melilite-type Ca2ZnGe2O7; r²SCAN; theoretical density 4.10 g cm⁻³; signed distance to the hull of all other phases (positive above) 29 meV/atom; cohesion energy 5.13 eV atom⁻¹
Gd2ScH3S3 (P-6m2); r²SCAN; theoretical density 5.77 g cm⁻³; cohesion energy 4.74 eV atom⁻¹
potassium chromium phosphide K2CrP2 (Ibam); r2SCAN+rVV10; theoretical density 2.40 g cm⁻³; signed distance to the hull of all other phases (positive above) 27 meV/atom; cohesion energy 3.02 eV atom⁻¹
scandium cobalt germanide Sc4CoGe (P4/mcc); r²SCAN; theoretical density 4.29 g cm⁻³; signed distance to the hull of all other phases (positive above) 91 meV/atom; cohesion energy 4.54 eV atom⁻¹; density of states at the Fermi level 0.39 per eV per atom
GdAs (Fm-3m); r²SCAN; theoretical density 7.56 g cm⁻³; cohesion energy 5.19 eV atom⁻¹; density of states at the Fermi level 0.076 per eV per atom
Hg3Se2Cl2 (P-4m2); r2SCAN+rVV10; theoretical density 7.03 g cm⁻³; signed distance to the hull of all other phases (positive above) 131 meV/atom; cohesion energy 1.92 eV atom⁻¹ [experiment: Hg3Se2Cl2 (cubic, I213): density = 7.65 g/cm³ (X-ray density)]
cobalt tantalum oxide CoTaO4 (I41md); r2SCAN+U; theoretical density 7.70 g cm⁻³
iridium germanide IrGe (C2/m), no spin; r²SCAN; theoretical density 13.67 g cm⁻³; cohesion energy 5.78 eV atom⁻¹; density of states at the Fermi level 0.34 per eV per atom
As (P-3m1); r2SCAN+rVV10; theoretical density 4.93 g cm⁻³; signed distance to the hull of all other phases (positive above) 6 meV/atom; cohesion energy 3.06 eV atom⁻¹; density of states at the Fermi level 0.11 per eV per atom [experiment: As (R-3m): cohesive energy = 302.5 kJ/mol (atomisation enthalpy); As (gray, rhombohedral, R-3m): density = 5720 kg/m³ (293 K)]
Cu3VO4 (I-42m); r²SCAN; theoretical density 5.53 g cm⁻³; cohesion energy 4.81 eV atom⁻¹
intermetallic SrPt2AuGa2 (Cmmm); r²SCAN; theoretical density 11.75 g cm⁻³; signed distance to the hull of all other phases (positive above) 51 meV/atom; density of states at the Fermi level 0.38 per eV per atom
iron vanadium oxide FeVO3 (Pna21); r2SCAN+U; theoretical density 5.22 g cm⁻³; signed distance to the hull of all other phases (positive above) 85 meV/atom
chalcopyrite silver gallium telluride; r2SCAN+rVV10; theoretical density 5.96 g cm⁻³; signed distance to the hull of all other phases (positive above) -25 meV/atom; cohesion energy 3.10 eV atom⁻¹ [experiment: density = 6.05 g/cm³ (chalcopyrite, X-ray), cohesive energy = 2.81 eV per atom (mass spectrometry)]
K2Ag2GeSe4 (C2/c); r²SCAN; theoretical density 4.51 g cm⁻³; signed distance to the hull of all other phases (positive above) 12 meV/atom; cohesion energy 3.12 eV atom⁻¹ [experiment: K2Ag2GeSe4 (orthorhombic): density = 4.56 g/cm³ (X-ray density)]
intermetallic MnFePt2 (I4/mmm); r2SCAN+rVV10; theoretical density 14.73 g cm⁻³; signed distance to the hull of all other phases (positive above) 24 meV/atom; cohesion energy 5.68 eV atom⁻¹; density of states at the Fermi level 0.38 per eV per atom
KTeS (I-42d); r2SCAN+rVV10; theoretical density 3.39 g cm⁻³; signed distance to the hull of all other phases (positive above) 48 meV/atom; cohesion energy 2.95 eV atom⁻¹
MgMn2(BO3)2 (P21212); r²SCAN; theoretical density 3.81 g cm⁻³; signed distance to the hull of all other phases (positive above) 9 meV/atom; cohesion energy 5.87 eV atom⁻¹
He2CoFeF6 (P4/mmm); r2SCAN+U; theoretical density 3.48 g cm⁻³; signed distance to the hull of all other phases (positive above) 23 meV/atom
NdNi2As2 (P4/nmm); GGA-PBE; theoretical density 8.11 g cm⁻³; signed distance to the hull of all other phases (positive above) -43 meV/atom; density of states at the Fermi level 0.38 per eV per atom
RhTe6I3 (R-3c); r2SCAN+D4; theoretical density 5.94 g cm⁻³; signed distance to the hull of all other phases (positive above) -37 meV/atom
barium nickel fluoride BaNi2F6 (Fm-3m); GGA-PBE; theoretical density 4.68 g cm⁻³; signed distance to the hull of all other phases (positive above) 18 meV/atom; cohesion energy 4.47 eV atom⁻¹
barium tin sulfide BaSnS3 (Pnma); r2SCAN+rVV10; theoretical density 4.79 g cm⁻³; signed distance to the hull of all other phases (positive above) -18 meV/atom; cohesion energy 4.36 eV atom⁻¹ [experiment: BaSnS3 (monoclinic): density = 4.14 g/cm³ (experimental)]
titanium tin carbide Ti3SnC (Pm-3m); r²SCAN; theoretical density 6.02 g cm⁻³; signed distance to the hull of all other phases (positive above) 63 meV/atom; cohesion energy 5.63 eV atom⁻¹; density of states at the Fermi level 0.71 per eV per atom
copper aluminum sulfide Cu5AlS4 (P-42m); r²SCAN; theoretical density 4.96 g cm⁻³; cohesion energy 3.88 eV atom⁻¹
RbLi3SiO4 (P-1); r²SCAN; theoretical density 3.08 g cm⁻³; signed distance to the hull of all other phases (positive above) 48 meV/atom; cohesion energy 4.82 eV atom⁻¹
Mg2InSbN4 (Pmn21); r²SCAN; theoretical density 5.09 g cm⁻³; signed distance to the hull of all other phases (positive above) 7 meV/atom; cohesion energy 3.89 eV atom⁻¹
intermetallic Zr6OsBi2 (P-62m); r²SCAN; theoretical density 9.39 g cm⁻³; signed distance to the hull of all other phases (positive above) -21 meV/atom; cohesion energy 5.65 eV atom⁻¹; density of states at the Fermi level 0.82 per eV per atom
Cs4UO5 (I4/m); r2SCAN+rVV10; theoretical density 5.67 g cm⁻³; signed distance to the hull of all other phases (positive above) -13 meV/atom; cohesion energy 4.80 eV atom⁻¹
Na2ZrSi4O11 (C2/c); r²SCAN; theoretical density 2.99 g cm⁻³; signed distance to the hull of all other phases (positive above) -5 meV/atom; cohesion energy 6.22 eV atom⁻¹ [experiment: density = 2.97 g/cm³ (vlasovite, natural mineral, specific gravity)]
LiCuTeBr6 (R3); r2SCAN+D4; theoretical density 4.40 g cm⁻³
calcium beryllium titanium nitride Ca3BeTiN4 (P-1); r²SCAN; theoretical density 2.98 g cm⁻³; cohesion energy 5.07 eV atom⁻¹
ZnWTeO6 (P21212); r²SCAN; theoretical density 6.62 g cm⁻³; signed distance to the hull of all other phases (positive above) 46 meV/atom; cohesion energy 4.93 eV atom⁻¹